MoFe2B4 (space group Immm, #71) / r2SCAN / cell volume (Z = 2) 117.2 Å³
Ti2Ir3Ga (space group P4/mmm) / rVV10 / cell volume 91.93 Å³ / number of formula units Z 1
Ac3InN (space group Pm-3m, #221) / r2SCAN / cell volume 153.8 Å³ / number of atoms in the cell 5
manganese aluminum boride MAB phase / PET-OMat-S (machine-learned potential) / cell volume 90.45 Å³ / number of formula units Z 2
dihafnium sulfide (space group P-3m1, #164) / AM05 / cell volume (3 atoms) 56.09 Å³
LaY2Cu (space group P4/mmm, #123) / r2SCAN / cell volume (Z = 1) 112.8 Å³
La2STe2 (space group Cmc2_1, #36) / PET-MAD-S 1.6 (machine-learned potential) / cell volume 675.2 Å³ / number of atoms in the cell 20 / volume per atom 33.76 Å³
sulfur (space group P3_121, #152) / PBE+D3 / cell volume (3 atoms) 77.24 Å³
AuZnAs (space group P6_3mc, #186) / PET-OMat-S (machine-learned potential) / cell volume 127.9 Å³ / number of atoms in the cell 6 / volume per atom 21.32 Å³
Mg2ZnIn (space group Cmmm, #65) / PBEsol / cell volume 160.3 Å³ / number of atoms in the cell 8
Pb3Ge3S2Se4 (space group P-3m1, #164) / PET-OMat-S (machine-learned potential) / cell volume 303.9 Å³ / number of atoms in the cell 12
Sc3AsS2 (space group P-3m1, #164) / rev-vdW-DF2 / cell volume 110.3 Å³ / number of formula units Z 1
silver tetrachloroaurate (space group C2/c, #15) / r2SCAN+D3(BJ)-ATM+SOC / cell volume (24 atoms) 590.0 Å³ / volume per atom 24.58 Å³
CuNiCoSnS4 (space group P1, #1) / r2SCAN+rVV10 / cell volume (Z = 2) 300.0 Å³ / volume per atom 18.75 Å³
Ba4HfRu3O12 (space group R-3m) / r2SCAN / cell volume (hexagonal axes) 837.5 Å³ / number of formula units Z 3
hexagonal niobium disilicide / r2SCAN / cell volume 131.0 Å³ / number of formula units Z 3
Cs2KMoBrCl5 (space group I4mm) / r2SCAN / cell volume 652.6 Å³ / number of formula units Z 2
K5Bi4InSe2S8 (space group R-3m, #166) / r2SCAN+rVV10 / cell volume (hexagonal axes, 60 atoms) 1609 Å³
In4P2AsSb (space group R3m) / GFN1-xTB (tight binding) / cell volume (hexagonal axes) 687.1 Å³ / number of atoms in the cell 24
Li4VO4F (space group Cc, #9) / r2SCAN / cell volume (40 atoms) 442.0 Å³ / volume per atom 11.05 Å³
Y2Mg4Ga2Si (space group Pm) / r2SCAN / cell volume 191.9 Å³ / number of formula units Z 1
Ga4Sb3P (space group P-43m) / PBE+D3 / cell volume 218.0 Å³ / number of atoms in the cell 8 / volume per atom 27.25 Å³
SrCoSiH (space group P4/nmm) / r2SCAN / cell volume (8 atoms) 133.2 Å³
hafnium trisulfide (space group P2_1/m, #11) / r2SCAN+D4 / cell volume 165.3 Å³ / number of atoms in the cell 8 / volume per atom 20.66 Å³
tungsten triselenide (space group Im-3, #204) / GFN1-xTB (tight binding) / cell volume (Z = 8) 660.2 Å³
Ga2C (space group P-3m1, #164) / r2SCAN-L / cell volume 38.86 Å³ / number of formula units Z 1
RbCu2VO5 (space group P4mm, #99) / r2SCAN / cell volume (9 atoms) 136.4 Å³
SrZn13 (space group Fm-3c, #226) / r2SCAN / cell volume 1770 Å³ / number of atoms in the cell 112
Mg4Cl3FAt4 (space group I-42m, #121) / r2SCAN+rVV10+SOC / cell volume (Z = 2) 661.1 Å³
Pb2ZrSnO6 (space group Pmm2) / MACE-MPA-0 (machine-learned potential) / cell volume 147.3 Å³ / number of atoms in the cell 10 / volume per atom 14.73 Å³
HgSiS (space group Pmn2_1, #31) / PET-OMAD-S (machine-learned potential) / cell volume (Z = 2) 121.3 Å³
CoGaNbS4 (space group Pnnm, #58) / r2SCAN+rVV10 / cell volume (28 atoms) 536.8 Å³